r2SCAN+U+rVV10 predicts that N2H7VO5P (P2_1, No. 4) has a mean electron effective mass of 34.00 m_e.

DFT-r2SCAN predicts that intermetallic CaYAu2In4 (Amm2, No. 38) has an elastic constant (C44) of 31.7 GPa, an elastic constant (C55) of 45.0 GPa and an elastic constant (C66) of 61.4 GPa.

DFT-HSE06 gives the potassium silver magnesium sulfide KAgMgS2 (P2/c, No. 13) a computed least direct gap of 3.20 eV and a computed band gap with spin-orbit coupling of 3.17 eV.

G0W0+BSE gives an atomically thin sheet of tungsten molybdenum sulfide WMo2S6 a binding energy of the lowest direct exciton of 0.518 eV and an energy of the lowest bright exciton of 2.126 eV.

r2SCAN+rVV10 shifted to the HSE06 gap gives C7H15ClN2O (P21) a refractive index at long wavelengths of 1.58, an electronic permittivity of 2.50, a refractive index at 589 nm of 1.59, a birefringence at long wavelengths of 0.060, a birefringence at 589 nm of 0.064 and a Abbe number of 60.

DFT-r2SCAN gives the zirconium platinum oxide Zr6PtO (P-1, No. 2) a mean Bader charge (Zr) of 0.68 e, a mean Bader charge (Pt) of -2.56 e and a mean Bader charge (O) of -1.49 e.

DFT-r2SCAN gives amorphous Hf53Ba35Zr12 oxide (remark: a learned potential made the glass) a static dielectric constant of 16.7.

r2SCAN+rVV10 predicts that C26H20O4 (P-1) has a mean Bader basin volume (C) of 10.8 Å³, a mean Bader basin volume (H) of 6.5 Å³ and a mean Bader basin volume (O) of 13.4 Å³.

DFT-r2SCAN predicts that Ta7(P2O7)8 (P-1) has a volume of 13.9 Å³/atom.

DFT-r2SCAN gives YRuSb (Pnma) a unscreened plasma energy of free electrons of 1.88 eV, a least unscreened plasma energy over polarisations of 1.63 eV, a lowest plasmon of 17.40 eV, a sunlight absorbed by an opaque piece of 52 %, a daylight through a 10 nm film of 29 % and a width of hyperbolic range of 0.00 eV.

r2SCAN+rVV10 predicts that the barium cadmium bismuth arsenide Ba2CdBiAs (Cmc2_1, No. 36) has a computed band gap of 0.21 eV.

DFT-r2SCAN predicts that the cobalt gallium boride Co21Ga2B6 (Fm-3m, No. 225) (at T = 300 K) has a median free path (heat carriers) of 21 nm, a median speed (heat carriers) of 2.9 km/s and a median lifetime (heat carriers) of 7.3 ps.

DFT-HSE06 predicts that ordered SrSe0.25S0.75 (P4/mmm, No. 123) has a computed band gap of 3.26 eV.

r2SCAN+rVV10 gives K3Na2LiI6 (C2/m) a volume of 36.5 Å³/atom.

DFT-r2SCAN predicts that intermetallic La3FeSn (P4mm, No. 99) (remark: metallic, and in good metals electrons carry most of the heat) has a longitudinal sound speed of 3.56 km/s, a transverse sound speed of 2.00 km/s, a mean sound speed of 2.23 km/s, a Debye temperature of 216 K and a minimum lattice thermal conductivity of 0.45 W/(m K).

DFT-r2SCAN predicts that intermetallic Ti2NiRu (P4/mmm, No. 123) has a quadrupole coupling size (Ni) of 6.04 MHz, a highest NQR line (Ni) of 3.02 MHz, a field gradient Vzz (Ru) of 0.84 ×10²¹ V/m², a field gradient's asymmetry (Ru) of 0.00, a quadrupole coupling size (Ru) of 9.29 MHz and a highest NQR line (Ru) of 2.79 MHz.